First-principles data

| crystal | functional | largest spin moment within a sphere [μB] | mean spin splitting in the top 1 eV of filled states [eV] | mean spin splitting in the bottom 1 eV of empty states [eV] | best other order less best altermagnet [meV per magnetic atom] |
|---|---|---|---|---|---|
| saltonseaite (MnNaK₃Cl₆) | r2SCAN+U+rVV10 | 4.49 | 0.001 | 0.004 | -0.1 |